Simulation summary

bismuth indium chromium oxide Bi2InCrO6 (space group P21/c, no. 14), (010) facet, O termination above O and BiO by r²SCAN+U => offset of the empty surface band minimum below the bulk CBM 0.12 eV, mean in-plane tensile surface stress 1.8 N/m
(11-1) C3H12Li2N6O7S surface (space group C2/c, no. 15), H3O termination above Li by r²SCAN+rVV10 => offset of the empty surface band minimum below the bulk CBM 0.12 eV, mean in-plane tensile surface stress -0.1 N/m
strontium magnesium tungsten oxide Sr2MgWO6 (space group Fm-3m, no. 225), (111) facet, a half layer of Mg termination above SrO3 by r2SCAN meta-GGA => offset of the empty surface band minimum below the bulk CBM 0.24 eV, mean in-plane tensile surface stress -0.8 N/m
(100) Bi3PS3 surface (space group P21/m, no. 11), S termination above Bi by r²SCAN+rVV10 => offset of the empty surface band minimum below the bulk CBM 0.17 eV, mean in-plane tensile surface stress 0.6 N/m